First-principles data

crystal & symmetry & theory & result \\
\hline
La2Ni3O9 & R-3m, No. 166 & r2SCAN+U & cell volume V (hexagonal axes, 42 atoms) 512.4 Å³ \\
K2NiO3 & C2/m, No. 12 & r2SCAN & cell volume V (Z = 4) 451.0 Å³ \\
CaSc5Pd6 & P4/mmm, No. 123 & r2SCAN & cell volume V 222.0 Å³; number of atoms in the cell 12 \\
SnTiO3 & R-3c & PBEsol & cell volume V (hexagonal axes) 354.5 Å³; number of formula units Z 6 \\
TlLaTeO6 & P312 & r2SCAN & cell volume V 134.2 Å³; number of formula units Z 1; volume per atom 14.91 Å³ \\
CuNiAl2 & P4/mmm & PBE & cell volume V 50.65 Å³; number of atoms in the cell 4; volume per atom 12.66 Å³ \\
Y5Co2O12 & P1, No. 1 & r2SCAN+U & cell volume V (19 atoms) 236.4 Å³ \\
Bi2ZnPtO6 & P21/c, No. 14 & r2SCAN & cell volume V 253.6 Å³; number of formula units Z 2 \\
Ba3CaMg & Cmcm & r2SCAN & cell volume V (Z = 4) 1034 Å³ \\
HfCo2 & Fd-3m & r2SCAN & cell volume V (Z = 8) 312.9 Å³ \\
La3Ga2P & Cmmm, No. 65 & r2SCAN & cell volume V 345.4 Å³; number of formula units Z 2 \\
TaNbCo6 & P4/mmm & PBEsol & cell volume V 92.17 Å³; number of atoms in the cell 8 \\